DFT results

Within r²SCAN, RuC (ruthenium carbide) (space group F-43m) is found to have a volume of 11.6 Å³/atom.
beryllium cadmium zinc sulfide (BeCdZnS3) (space group Cm) was studied in r²SCAN, where its volume equals 19.6 Å³/atom.
Within r²SCAN, intermetallic Mg6AuIn (space group P4/mmm) is found to have a volume of 20.5 Å³/atom.
Within r²SCAN, V2TiSi2C5 (space group P3m1) ((0001) biaxial strain, ε = +1%) is found to have a volume of 11.5 Å³/atom.
Within PBEsol, BaGa2SiSe6 (space group P1) is found to have a volume of 25.8 Å³/atom.
Within r2SCAN+rVV10, tantalum chromium sulfide (TaCr2S6) (space group C2/m) is found to have a volume of 18.6 Å³/atom.
Au4InSb3 (space group Cmmm) was studied in r²SCAN, where its volume equals 23.0 Å³/atom.
intermetallic Ti3Fe2Pd (space group P4/mmm) was studied in EAM (force field), where its volume equals 14.9 Å³/atom.